First-principles data

compound & space group & system & theory & remark & result \\
\hline
C12H10BiCl3N2 & P-1 & - & r2SCAN+rVV10 & - & elastic constant (C11) 72.7 GPa; elastic constant (C12) 42.1 GPa; elastic constant (C13) 4.1 GPa; elastic constant (C22) 40.4 GPa; elastic constant (C23) 6.0 GPa; elastic constant (C33) 17.9 GPa \\
Ni₂AuIn & P4/mmm & - & optPBE-vdW & - & formation energy -0.09 eV per atom \\
monoclinic zirconium oxide & P2₁/c & pair made of carbon replacing oxygen and carbon replacing oxygen & r2SCAN meta-GGA & C_O–C_O(+6) may not be converged; a level of C_O–C_O may be missing & metastable transition level above valence band (+7/+6) -0.28 eV; metastable transition level above valence band (+6/+5) 1.41 eV \\
CaAg2BiSb & P4/nmm & - & r2SCAN+rVV10 & - & electrons per atom (filled shells, Ag 4d) 9.8; band centre from the Fermi level (filled shells, Ag 4d) -5.25 eV; electrons per atom (filled shells, Bi 6s) 1.9; band centre from the Fermi level (filled shells, Bi 6s) -11.07 eV; electrons per atom (filled shells, Bi 6p) 3.6; band centre from the Fermi level (filled shells, Bi 6p) -3.15 eV \\